| crystal | symmetry | theory | remark | result |
|---|---|---|---|---|
| ordered BeSnP1.5Sb0.5 | #1 | HSE06 | - | unit cell volume (8 atoms) 172.1 Å³ |
| YScV2O8 | I-4m2 | GAM | - | unit cell volume (Z = 2) 310.8 Å³ |
| Bi2PtCs2 | #63 | PET-OMat-S (machine-learned potential) | - | unit cell volume 873.1 Å³; number of formula units Z 4 |
| NiSe2 | #164 | r2SCAN+D3(BJ) | - | unit cell volume 53.89 Å³; number of atoms in the cell 3 |
| CsWN2 | Fd-3m | r2SCANh | - | unit cell volume 658.9 Å³; number of formula units Z 8 |
| TiHfS2Se2 | #6 | PBE+D3(BJ) | - | unit cell volume 126.7 Å³; number of formula units Z 1 |
| MgCu2-type Co2Gd | - | r²SCAN | - | unit cell volume 375.1 Å³; number of formula units Z 8 |
| GeOSe | #81 | r²SCAN | - | unit cell volume (Z = 4) 253.4 Å³ |
| RhMn3 | #221 | r²SCAN | doubtful: a missing or small moment may come from starting with too little spin, or none | unit cell volume 45.30 Å³; number of atoms in the cell 4 |
| fluorite-type TiH2 | - | GGA-PBEsol | - | unit cell volume 83.81 Å³; number of formula units Z 4 |
| gamma′-NiFe3N | - | r²SCAN | - | unit cell volume 53.72 Å³; number of formula units Z 1 |
| AgRb4H5 | #166 | r²SCAN | - | unit cell volume (hexagonal axes) 656.9 Å³; number of formula units Z 3 |
| SrZrO3 | Pnma | r²SCAN | - | unit cell volume (Z = 4) 277.8 Å³ |
| Sc6Ge | #162 | r²SCAN | - | unit cell volume (Z = 1) 173.0 Å³ |
| AlGa4AgSe8 | #111 | SevenNet-l3i5+D3(BJ) (machine-learned potential) | - | unit cell volume 339.0 Å³; number of atoms in the cell 14; volume per atom 24.21 Å³ |
| B2 PdCu | #221 | GGA-PBE | - | unit cell volume (Z = 1) 27.52 Å³ |
| In2Ba4Te2S5 | #127 | HSEsol | - | unit cell volume 755.0 Å³; number of atoms in the cell 26 |
| K4Nb2S11 | Pca21 | BLYP | - | unit cell volume 2045 Å³; number of atoms in the cell 68 |
| LiNb3O8 | P21/c | r2SCAN+rVV10 | - | unit cell volume 543.2 Å³; number of atoms in the cell 48 |
| BaSrY2F10 | C2/m | HSE06 | - | unit cell volume 577.7 Å³; number of formula units Z 2 |
| monoclinic KO3Cl | P21/m | PBE+D3 | - | unit cell volume (10 atoms) 181.3 Å³ |
| Ba2OTe | #129 | r²SCAN | - | unit cell volume 258.5 Å³; number of atoms in the cell 8 |
| Ga2In2As3Sb | #38 | r²SCAN | - | unit cell volume 433.9 Å³; number of formula units Z 2; volume per atom 27.12 Å³ |
| NiZnB | #31 | GGA-PBEsol | - | unit cell volume (6 atoms) 62.92 Å³ |